DFT results

- Ba$_2$BiV$_3$O$_{11}$ (P2$_1$/c): r²SCAN unit cell volume 1065 Å³, number of formula units Z 4, volume per atom 15.66 Å³
- BaCu2BiSb (Pmmn): r²SCAN volume of the unit cell (Z = 2) 246.4 Å³
- Na2AlBO4 (I-4): LDA unit cell volume (16 atoms) 160.3 Å³
- CuAgHgGeS$_4$ (I-4): LDA volume of the unit cell 324.7 Å³, number of formula units Z 2
- SrAgMnAs2 (I-4m2): r²SCAN cell volume V (Z = 2) 222.4 Å³
- In3Al2P4As (Imm2): mBEEF cell volume V 478.9 Å³, number of atoms in the cell 20
- VO(SO$_4$) (Cc): r2SCAN+U volume of the conventional unit cell (28 atoms) 338.2 Å³, volume per atom 12.08 Å³
- GeSi$_3$C$_3$ (R3m): SevenNet-0 (machine-learned potential) cell volume (hexagonal axes, Z = 6) 488.5 Å³
- Fe$_3$Au (Pm-3m): r²SCAN unit-cell volume 54.10 Å³, number of formula units Z 1
- LaAl(BO$_3$)$_2$ (R-3): r²SCAN unit cell volume (hexagonal axes, Z = 3) 316.2 Å³, volume per atom 10.54 Å³
- CsY$_2$Br$_7$ (Cmmm): AM05 unit cell volume 720.7 Å³, number of formula units Z 2
- Cu (Fm-3m): MEAM (force field) unit cell volume (4 atoms) 47.18 Å³, volume per atom 11.79 Å³